We ran r²SCAN+rVV10 on TaO2At (Cmcm) and found that its in-plane effective electron mass m*_e,∥ is 0.32 mₑ, its density of states effective mass for electrons is 1.2 mₑ, its effective density of states at the conduction band edge at 300 K is 3.3e+19 per cm³, its energy separation to the next conduction band is 0.34 eV, its effective hole mass is 0.60 mₑ and its effective mass of holes within the layers is 0.46 mₑ.
When CsCaGaS3 (Cmcm) is calculated with HSE06, the calculated VBM–CBM gap is 3.06 eV.